First-principles data

r2SCAN gives Pd₃Tl₂S₂ [R3̄m] an energy above hull of 0.0 meV/atom, a cohesive energy of 3.62 eV/atom, a states at Fermi level of 0.49 per eV per atom, an unenhanced Sommerfeld coefficient of 8.05 mJ/(mol K²), a density of 9.30 g/cm³ and a formation energy with spin-orbit coupling of -0.407 eV/atom.
r2SCAN predicts that SrAg₈In₃ [R3m] has an energy above hull of 90 meV/atom, a cohesive energy of 2.75 eV/atom, a states at Fermi level of 0.48 per eV per atom, an unenhanced Sommerfeld coefficient of 13.6 mJ/(mol K²) and a density of 8.60 g/cm³.
r2SCAN gives Sc₁₁Fe₄ [Fm3̄m] an energy above hull of 92 meV/atom, a cohesive energy of 4.17 eV/atom, a states at Fermi level of 0.59 per eV per atom, an unenhanced Sommerfeld coefficient of 20.8 mJ/(mol K²) and a density of 3.97 g/cm³.
r2SCAN predicts that La2Mg3Ag2 [C2/m] has an energy above hull of 10 meV/atom, a cohesive energy of 2.92 eV/atom, a states at Fermi level of 0.64 per eV per atom, an unenhanced Sommerfeld coefficient of 10.64 mJ/(mol K²) and a density of 5.22 g/cm³.
r2SCAN gives CaAl₃Si [I4mm] an energy above hull of 64 meV/atom, a cohesive energy of 3.73 eV/atom, a states at Fermi level of 0.44 per eV per atom, an unenhanced Sommerfeld coefficient of 5.15 mJ/(mol K²) and a density of 2.47 g/cm³.
r2SCAN predicts that CeIr₂P₂ [P4/nmm] has an energy above hull of 11 meV/atom, a cohesive energy of 6.14 eV/atom, a states at Fermi level of 0.52 per eV per atom, an unenhanced Sommerfeld coefficient of 6.10 mJ/(mol K²), a density of 11.78 g/cm³ and a formation energy with spin-orbit coupling of -1.134 eV/atom.
r2SCAN predicts that LaGdO₂ [R3̄m] has an energy above hull of 32 meV/atom, a cohesive energy of 6.47 eV/atom, a states at Fermi level of 0.27 per eV per atom, an unenhanced Sommerfeld coefficient of 2.60 mJ/(mol K²) and a density of 8.55 g/cm³.
r2SCAN gives LaAgHg [P-6m2] an energy above hull of 0.0 meV/atom, a cohesive energy of 2.89 eV/atom, a states at Fermi level of 0.48 per eV per atom, an unenhanced Sommerfeld coefficient of 3.42 mJ/(mol K²), a density of 9.76 g/cm³ and a formation energy with spin-orbit coupling of -0.517 eV/atom.
r2SCAN+rVV10 predicts that Y8As3Se4 [C2/m] has an energy above hull of 33 meV/atom, a cohesive energy of 5.50 eV/atom, a states at Fermi level of 0.39 per eV per atom, an unenhanced Sommerfeld coefficient of 13.8 mJ/(mol K²) and a density of 5.54 g/cm³.
r2SCAN predicts that Ca₂Ag₃Zn [Cm] has an energy above hull of 0.0 meV/atom, a cohesive energy of 2.67 eV/atom, a states at Fermi level of 0.44 per eV per atom, an unenhanced Sommerfeld coefficient of 6.24 mJ/(mol K²) and a density of 5.79 g/cm³.
r2SCAN predicts that Y6Rh5Pt [Cmmm] has an energy above hull of 14 meV/atom, a cohesive energy of 5.74 eV/atom, a states at Fermi level of 0.48 per eV per atom, an unenhanced Sommerfeld coefficient of 13.4 mJ/(mol K²), a density of 8.55 g/cm³ and a formation energy with spin-orbit coupling of -0.932 eV/atom.
r2SCAN gives La₂ZnO₂ [I4/mmm] an energy above hull of 92 meV/atom, a cohesive energy of 5.49 eV/atom, a states at Fermi level of 0.50 per eV per atom, an unenhanced Sommerfeld coefficient of 5.90 mJ/(mol K²) and a density of 5.69 g/cm³.